Calculations on ScSe$_{2}$ (space group C2/m) (at a temperature of 600 K) with r2SCAN yield a median free path (heat carriers) of 14 nm, a median speed (heat carriers) of 2.5 km/s and a median lifetime (heat carriers) of 4.7 ps.
With r2SCAN, we obtain for Y4MgZnAl2 (space group R-3m) (remark: metallic, and in good metals electrons carry most of the heat) a bulk over shear modulus of 1.47, a longitudinal sound speed of 5.23 km/s, a transverse sound speed of 3.12 km/s, a mean sound speed of 3.45 km/s, a Debye temperature of 356 K and a minimum lattice thermal conductivity of 0.77 W/(m K).
Calculations on ZrGe$_{3}$Si$_{2}$N$_{8}$ (space group R$\bar{3}$m) with PBEsol yield an elastic constant C33 of 417.9 GPa, an elastic constant C44 of 141.2 GPa, a Poisson's ratio (Hill average) of 0.233, a longitudinal speed of sound in a polycrystal of 8.802 km/s, a transverse speed of sound in a polycrystal of 5.193 km/s and an elastic Debye temperature of 793.5 K.
Calculations on Y3SbSe2 (space group Immm) with r2SCAN+rVV10 yield a colour CIELAB (L*) of 49, a colour CIELAB (a*) of -5, a colour CIELAB (b*) of -12 and a colour CIELAB (C*) of 13.
Calculations on Au$_{2}$Si (space group Fm$\bar{3}$m) with r2SCAN yield a shear modulus of 31.8 GPa, a Young's modulus of 88.4 GPa, a Poisson ratio of 0.39, a density of 13.1 g/cm³, a hydrostatic bulk modulus of 132 GPa and a universal anisotropy index of 0.00.
Calculations on TaRuCu2 (space group I4/mmm) with r2SCAN yield a unscreened plasma energy of free electrons of 4.73 eV, a least unscreened plasma energy over polarisations of 3.72 eV, a lowest plasmon of 16.18 eV, a sunlight absorbed by an opaque piece of 42 %, a daylight through a 10 nm film of 12 % and a width of hyperbolic range of 0.00 eV.
Calculations on Ti$_{3}$Fe$_{3}$Ge$_{2}$Si (space group P$\bar{6}$2m) with r2SCAN (remark: metallic, and in good metals electrons carry most of the heat) yield a bulk over shear modulus of 1.64, a longitudinal sound speed of 6.43 km/s, a transverse sound speed of 3.73 km/s, a mean sound speed of 4.14 km/s, a Debye temperature of 515 K and a minimum lattice thermal conductivity of 1.4 W/(m K).
Calculations on Zr4NbTe4 (space group I4/m) with r2SCAN yield a quadrupole coupling size (Nb) of 80.8 MHz, a highest NQR line (Nb) of 13.5 MHz, a field gradient Vzz (Te) of 11.2 ×10²¹ V/m² and a field gradient's asymmetry (Te) of 0.02.
Calculations on potassium hafnium niobium oxide (K2HfNbO6) (space group Fm-3m, no. 225) with HSE06 (remark: doubtful: it includes the strain energy of another functional's geometry) yield a formation energy of -2.58 eV per atom.
With r2SCAN+U, we obtain for MgNiO$_{3}$ (space group Pnma) a calculated least direct gap of 0.44 eV.
Calculations on Cu diffusing interstitially in rhombohedral LaAlO$_{3}$ (space group R$\bar{3}$c) (singly positive) with HSE06 yield a migration barrier (in all three dimensions) of 1.07 eV.
With r2SCAN+rVV10, we obtain for VTc$_{2}$O$_{8}$ (space group C2/m) an energy above hull of 76 meV/atom, a cohesive energy of 5.50 eV/atom and a density of 3.90 g/cm³.